DFT results

With PBE, we obtain for K2CuNbS4 (space group Fddd) a volume of the unit cell of 1760 Å³, a number of formula units Z of 8 and a volume per atom of 27.50 Å³. With PBEsol, we obtain for MoBaPO6 (space group P-31c, #163) a volume of the unit cell of 243.1 Å³, a number of formula units Z of 2 and a volume per atom of 13.51 Å³. With PBEsol+D3(BJ), we obtain for orthorhombic CH$_{3}$SiNO (space group Pnma, #62) a volume of the unit cell of 308.0 Å³ and a number of formula units Z of 4. With LDA, we obtain for hexagonal YCuSi (space group P6$_{3}$/mmc, #194) a volume of the unit cell of 105.5 Å³, a number of formula units Z of 2 and a volume per atom of 17.58 Å³. With HSE06+D3(BJ), we obtain for monoclinic BiTeBr (space group P2$_{1}$/m, #11) a volume of the unit cell (6 atoms) of 202.3 Å³ and a volume per atom of 33.71 Å³. Calculations on triclinic C$_{5}$H$_{8}$O$_{3}$S (space group P$\bar{1}$, #2) with r2SCAN+rVV10 yield a volume of the unit cell (Z = 2) of 305.3 Å³. Calculations on orthorhombic Th$_{4}$GeAs$_{3}$ (space group Cmmm, #65) with r2SCAN+rVV10 yield a volume of the unit cell (Z = 2) of 435.8 Å³ and a volume per atom of 27.24 Å³. With r²SCAN, we obtain for monoclinic NaLi$_{2}$Sc$_{3}$S$_{6}$ (space group C2/m, #12) a volume of the unit cell of 450.0 Å³ and a number of formula units Z of 2. Calculations on rhombohedral Si$_{4}$O$_{7}$S (space group R3m, #160) with r2SCAN+rVV10 yield a volume of the unit cell (hexagonal axes) of 2454 Å³ and a number of atoms in the cell of 108. With PET-OMat-S (machine-learned potential), we obtain for CoPt2Ni2 (space group Imm2) a volume of the unit cell of 129.6 Å³, a number of atoms in the cell of 10 and a volume per atom of 12.96 Å³. With HSE12s, we obtain for monoclinic Ba$_{2}$CaLaTe$_{4}$ (space group P2/m, #10) a volume of the unit cell of 302.2 Å³, a number of formula units Z of 1 and a volume per atom of 37.78 Å³. With Stillinger-Weber (force field), we obtain for Cd3HgSe4 (space group Pm) a volume of the unit cell of 222.4 Å³ and a number of formula units Z of 1. Calculations on cubic AgAl (space group Pm$\bar{3}$m, #221) with HSE06 yield a volume of the unit cell (Z = 1) of 33.61 Å³. Calculations on rhombohedral Co$_{3}$PtSi$_{4}$ (space group R3, #146) with GFN1-xTB (tight binding) yield a volume of the unit cell (hexagonal axes, Z = 3) of 301.7 Å³. With PBEsol, we obtain for monoclinic KRbLaYS$_{4}$ (space group P2/m, #10) a volume of the unit cell (Z = 1) of 220.1 Å³. Calculations on monoclinic RbSr$_{3}$Cu$_{11}$CoO$_{16}$ (space group Cm, #8) with HSE06 yield a volume of the unit cell (Z = 2) of 905.6 Å³. Calculations on tetragonal CsCdP (space group P4/nmm, #129) with PBEsol yield a volume of the unit cell (Z = 2) of 171.9 Å³. With PBE, we obtain for cubic NaFeAlH$_{6}$ (space group F$\bar{4}$3m, #216) a volume of the unit cell (Z = 4) of 308.5 Å³. Calculations on tetragonal MgBePb$_{2}$P$_{4}$ (space group I$\bar{4}$, #82) with PBEsol yield a volume of the unit cell (Z = 2) of 370.8 Å³. With r²SCAN, we obtain for Zn2PtO4 (space group Cmmm) a volume of the unit cell of 160.3 Å³ and a number of atoms in the cell of 14. Calculations on Gd2Ni2Sn (space group Immm) with PBEsol yield a volume of the unit cell of 195.3 Å³ and a number of formula units Z of 2. With r2SCAN+rVV10, we obtain for monoclinic Mo$_{2}$Se$_{3}$Te (space group Pm, #6) a volume of the unit cell of 135.3 Å³ and a number of formula units Z of 1. With PBEsol, we obtain for CsNiCl3 (space group P63/mmc) a volume of the unit cell (10 atoms) of 253.9 Å³ and a volume per atom of 25.39 Å³. With HSE06, we obtain for tetragonal Mn$_{3}$Pt$_{12}$Cu (space group P4/mmm, #123) a volume of the unit cell of 237.9 Å³ and a number of atoms in the cell of 16. Calculations on monoclinic LiGdTi$_{2}$O$_{6}$ (space group P2$_{1}$/m, #11) with r2SCAN+U yield a volume of the unit cell of 216.4 Å³ and a number of formula units Z of 2. With PBEsol, we obtain for orthorhombic LaCoC$_{2}$ (space group Amm2, #38) a volume of the unit cell of 105.9 Å³, a number of formula units Z of 2 and a volume per atom of 13.24 Å³. With MACE-MPA-0 (machine-learned potential), we obtain for HfSnO4 (space group P-4m2) a volume of the unit cell (6 atoms) of 69.04 Å³ and a volume per atom of 11.51 Å³. With PBEsol, we obtain for hexagonal Ru$_{3}$Ir (space group P6$_{3}$/mmc, #194) a volume of the unit cell (Z = 2) of 107.9 Å³. With LDA, we obtain for ZnTe (space group R3m) a volume of the unit cell (hexagonal axes) of 647.8 Å³, a number of formula units Z of 12 and a volume per atom of 26.99 Å³. With r²SCAN, we obtain for InNbO4 (space group I41/a) a volume of the unit cell (24 atoms) of 276.1 Å³. With PET-OMat-S (machine-learned potential), we obtain for tetragonal Co$_{4}$NiAl$_{5}$ (space group P4/mmm, #123) a volume of the unit cell of 116.9 Å³ and a number of formula units Z of 1. With PBEsol, we obtain for cubic Sr$_{2}$ZrMnO$_{6}$ (space group Fm$\bar{3}$m, #225) (remark: not the ground state) a volume of the unit cell (Z = 4) of 488.1 Å³.